crystal & space group & functional & separation of the n-type and p-type Fermi-level pinning energies [eV] \\
\hline
Zn4AsS2Br & I-4, No. 82 & derived from HSE06, and from the study of doping limits (r2SCAN, against HSE06's band edges) & 0.70 \\
CdBe4Te5 & I-4m2 & derived from HSE06, and from the study of doping limits (r2SCAN+rVV10, against HSE06's band edges) & 2.30 \\